First-principles data

r2SCAN+rVV10 predicts that Ta2N (11-2-1) deposited on PbO (100) has a shortest distance across of 1.94 Å and an interface dipole of 1.63 eV.